Simulation summary

- calcium titanium oxide (space group R3c, rhombohedral): r2SCAN meta-GGA signed distance to the hull of all other phases (positive above) 10 meV per atom
- Mg2SbI (space group I-42d, tetragonal): r²SCAN+rVV10 heat of formation -0.6 eV atom⁻¹
- Li5Sr4Mn2N8 (space group C2, monoclinic): r2SCAN meta-GGA crystallographic density D_x 4.20 g/cm³, signed distance to the hull of all other phases (positive above) 25 meV per atom, crystal binding energy relative to isolated atoms 3.92 eV atom⁻¹
- BaAlGeH (space group P3m1): DFT (PBEsol) wavenumber of the lowest-lying optical phonon at the Brillouin zone centre (negative if imaginary) 108.8 cm-1